First-principles data

crystal & space group & functional & Weiss temperature [K] \\
\hline
NaCrTiO4 & Imma & r2SCAN+U & -6.4 \\